Computed values

intermetallic Zr5VRu4 (P4/mmm, no. 123) by r2SCAN => worst-axis ρ0λ 34.8 ×10⁻¹⁶ Ω m²